Computed values

| crystal | space group | theory | remark | electronic thermal conductivity LσT at 300 K (Wiedemann–Franz) [W/(m K)] | Pugh ratio (K/G) | longitudinal elastic wave velocity (v_l) [km/s] | transverse sound velocity [km/s] | average sound velocity [km/s] | Debye temperature θ_D [K] | κ_min [W/(m K)] |
|---|---|---|---|---|---|---|---|---|---|---|
| Ni5GeSi | P4/mmm | r2SCAN meta-GGA | metallic, and in good metals electrons carry most of the heat | 47 | 2.16 | 6.35 | 3.40 | 3.79 | 501 | 1.4 |
| tetragonal Ni3CuZn4 | #139 | r2SCAN meta-GGA | metallic, and in good metals electrons carry most of the heat | 140 | 2.46 | 5.29 | 2.72 | 3.04 | 398 | 1.2 |
| Hf4C2AsS | P-6m2 | r2SCAN meta-GGA | metallic, and in good metals electrons carry most of the heat | 29 | 1.46 | 5.52 | 3.30 | 3.65 | 438 | 1.1 |
| Heusler Ru2TiGa | #225 | r2SCAN meta-GGA | metallic, and in good metals electrons carry most of the heat | 29 | 2.36 | 6.17 | 3.21 | 3.60 | 445 | 1.2 |